DFT results

Calculations on monoclinic silver titanium niobium oxide AgTi6Nb3O20 in C2 with HSE06, of the electrons alone, at long wavelengths yield an index of refraction of 2.266 and a birefringence of 0.130. Calculations on cubic sodium bromate in P213 with r2SCAN0 (remark: of the electrons alone, at long wavelengths) yield an index of refraction of 1.58 and a birefringence of 0.000. Experimentally, it has a refractive index of 1.617 (single crystal, at 589 nm, 298 K).